tetragonal PbCs2Br2Cl4 [I4/mmm] | r2SCAN+rVV10 | centroid of the occupied Br 4p PDOS (E_VBM = 0) -0.93 eV | Cl 3p orbital occupancy per atom 5.5 | centroid of the occupied Cl 3p PDOS (E_VBM = 0) -1.34 eV
Ga2SbAs [I-42d] | r2SCAN+rVV10 | centroid of the occupied Sb 5p PDOS (E_VBM = 0) -2.86 eV | As 4s orbital occupancy per atom 1.4 | centroid of the occupied As 4s PDOS (E_VBM = 0) -11.30 eV | As 4p orbital occupancy per atom 3.6 | centroid of the occupied As 4p PDOS (E_VBM = 0) -3.39 eV
orthorhombic InLiTe2 [Pna21] | r2SCAN+rVV10 | centroid of the occupied Te 5p PDOS (E_VBM = 0) -1.61 eV
GaCsS2-mC16 | r2SCAN+rVV10 | centroid of the occupied S 3p PDOS (E_VBM = 0) -1.48 eV